crystal	symmetry	functional	net moment [μB/formula unit]
LiLaGe2	Pnma	PBE	0.00